Computed values

Calculations on Ca3WO6 [R3] with r2SCAN+U yield a magnetic moment of 0.00 μB per formula unit.

With DFT-r2SCAN, we obtain for rhombohedral WVTe4 [R3m] (remark: another spin order may be lower) a magnetic moment of 1.00 μB per formula unit.

With DFT-r2SCAN, we obtain for orthorhombic Sr2Pt2Au [Cmce] a magnetic moment of 0.00 μB/formula unit.

With PBE+U, we obtain for orthorhombic MnFeAlO4 [Pnma] a magnetic moment of 0.00 μB/formula unit.